Simulation summary

formula	symmetry	system	theory	lowest optical phonon at the zone centre (negative if imaginary) [cm⁻¹]
SrLiSn	P-6m2	-	MACE-MPA-0 (machine-learned potential)	76.58
LaAu4Zn3	P4/mmm	-	DFT-PBEsol	24.73
PbBrI	R-3m, no. 166	+1% biaxial strain parallel to (0001)	HSE06+D3	12.37
LiAuF4	I4/mcm, no. 140	-	SevenNet-l3i5 (machine-learned potential)	-118.1